First-principles data

C11b AlCr2 (I4/mmm), -2% [100] uniaxial strain | PBEsol+DMFT | electronic specific-heat coefficient γ 9.351 mJ/(mol K²)
GaKSb (Pmmn) | r2SCAN+rVV10 | E_above_hull 50 meV/atom | cohesive energy per atom 2.65 eV per atom | N(E_F) 0.19 per eV per atom | Sommerfeld parameter γ from the bare DOS at E_F 1.35 mJ/(mol K²) | mass density 4.10 g/cm^3 | formation energy with SOC -0.404 eV per atom
HfSc14Zr (Amm2) | r²SCAN | E_above_hull 12 meV/atom | cohesive energy per atom 4.27 eV per atom | N(E_F) 0.86 per eV per atom | Sommerfeld parameter γ from the bare DOS at E_F 32.3 mJ/(mol K²) | mass density 3.80 g/cm^3 | formation energy with SOC 0.008 eV per atom
BaSiSnSrZn2 (P3m1) | r²SCAN | E_above_hull 43 meV/atom | cohesive energy per atom 2.99 eV per atom | N(E_F) 0.23 per eV per atom | Sommerfeld parameter γ from the bare DOS at E_F 3.30 mJ/(mol K²) | mass density 5.02 g/cm^3 | formation energy with SOC -0.536 eV per atom